Simulation summary

| compound | space group | system | theory | remark | result |
|---|---|---|---|---|---|
| α-quartz O₂Si | - | C replacing Si next to a Si vacancy (CSi–VSi) | DFT-HSE06 | the host may rearrange around C_Si–v_Si(-1); C_Si–v_Si(-2) has rearranged away from the named sites; the host may rearrange around C_Si–v_Si(-2); C_Si–v_Si(-2) may not be converged; C_Si–v_Si can rearrange into a lower defect | transition level above valence band (-1/-2) 4.02 eV; transition level below conduction band (-1/-2) 3.76 eV |
| orthorhombic BeCdS₂ | Pna2₁ | S on the Cd site (SCd) | DD-RSH-CAM | - | transition level above valence band (-1/-2) 2.51 eV; transition level below conduction band (-1/-2) 1.64 eV |
| tetragonal ordered ZnTe₀.₂Se₀.₈ | I4̄m2 | H interstitial defect (Hᵢ) | r2SCAN with HSE06 band edges | - | transition level above valence band (+1/-1) 1.25 eV; transition level below conduction band (+1/-1) 0.82 eV |
| CeSiO4 | I41/amd | Al on Si's site | DFT-HSE06 | - | transition level above valence band (+1/0) 0.28 eV; transition level below conduction band (+1/0) 2.90 eV; transition level above valence band (0/-1) 0.47 eV; transition level below conduction band (0/-1) 2.71 eV |
| monoclinic HfO₂ | P2₁/c | C replacing O next to La replacing Hf (CO–LaHf) | DFT-HSE06 | - | transition level above valence band (+3/+2) 3.04 eV; transition level below conduction band (+3/+2) 2.65 eV; transition level above valence band (+2/0) 3.06 eV; transition level below conduction band (+2/0) 2.63 eV; transition level above valence band (0/-1) 3.22 eV; transition level below conduction band (0/-1) 2.46 eV |
| β-O₃TeTl₂ | - | Tl on the Te site (TlTe) | r2SCAN+rVV10 with HSE06 band edges | further charges may be stable | transition level above valence band (-1/-3) 1.67 eV; transition level below conduction band (-1/-3) 1.42 eV |
| monoclinic CFN₂Y | P2₁/m | N on the F site (NF) | DFT-HSE06 | - | transition level above valence band (-1/-2) 2.76 eV; transition level below conduction band (-1/-2) 1.80 eV |
| alpha-Al₂O₃ | - | Hf replacing Al next to Zr replacing Al (HfAl–ZrAl) | DFT-HSE06 | some electrons of Hf_Al–Zr_Al(-3) may be the host's own | transition level above valence band (-2/-3) 8.03 eV; transition level below conduction band (-2/-3) 0.08 eV |
| cubic Mg₄N₁₂P₆S | I4̄3m | F replacing S (FS) | DD-RSH-CAM | - | transition level above valence band (+1/0) 4.68 eV; transition level below conduction band (+1/0) 2.88 eV; transition level above valence band (0/-1) 5.21 eV; transition level below conduction band (0/-1) 2.35 eV; transition level above valence band (-1/-2) 7.11 eV; transition level below conduction band (-1/-2) 0.45 eV |
| monoclinic Ag₂CdSSe₃Si | Cm | In replacing Cd (InCd) | r2SCAN+rVV10 with HSE06 band edges | - | transition level above valence band (+1/-1) 1.22 eV; transition level below conduction band (+1/-1) 0.30 eV |
| orthorhombic BPS₄ | I222 | S vacancy (VS) | DD-RSH-CAM | further charges may be stable | transition level above valence band (+1/0) 0.61 eV; transition level below conduction band (+1/0) 3.34 eV |
| hexagonal CuGeLa₃Se₇ | P6₃ | H interstitial defect (Hᵢ) | r2SCAN+rVV10 with HSE06 band edges | further charges may be stable | transition level above valence band (+1/-1) 1.04 eV; transition level below conduction band (+1/-1) 1.10 eV |
| TiGeO4 | Cmmm | O vacancy, site 4h at 0.2 0 0.5 | r2SCAN with HSE06 band edges | further charges may be stable | transition level above valence band (+2/+1) 2.70 eV; transition level below conduction band (+2/+1) 0.20 eV; transition level above valence band (+1/0) 2.79 eV; transition level below conduction band (+1/0) 0.10 eV |
| tetragonal GeO₆SbSc | P4₂nm | Si replacing Sb (SiSb) | r2SCAN with HSE06 band edges | further charges may be stable | transition level above valence band (0/-1) 1.16 eV; transition level below conduction band (0/-1) 2.63 eV |
| monoclinic Ag₅Ba₂LaS₆ | C2/m | Zr replacing La (ZrLa) | r2SCAN with HSE06 band edges | further charges may be stable | transition level above valence band (+1/0) 1.62 eV; transition level below conduction band (+1/0) 0.63 eV |
| tetragonal AgAlSe₄Si | I4̄ | Si vacancy (VSi) | DFT-HSE06 | further charges may be stable | transition level above valence band (-1/-2) 1.95 eV; transition level below conduction band (-1/-2) 0.99 eV; transition level above valence band (-2/-3) 2.15 eV; transition level below conduction band (-2/-3) 0.79 eV; transition level above valence band (-3/-4) 2.62 eV; transition level below conduction band (-3/-4) 0.32 eV |